{"compound": "hexagonal FeInO3", "method": "DFT (r2SCAN)", "phonon mean free path at 50% cumulative lattice thermal conductivity at 300 K (BTE, r2SCAN) [nm]": 73.4, "four-phonon scattering rate of heat-carrying phonons normalized to their total rate at 300 K (Boltzmann equation, r2SCAN functional) [%]": 3.6}
{"compound": "SrFeIrO6", "space_group": "P312", "method": "DFT (r2SCAN)", "phonon mean free path at 50% cumulative lattice thermal conductivity at 300 K (BTE, r2SCAN) [nm]": 25.1, "four-phonon scattering rate of heat-carrying phonons normalized to their total rate at 300 K (Boltzmann equation, r2SCAN functional) [%]": 6.0}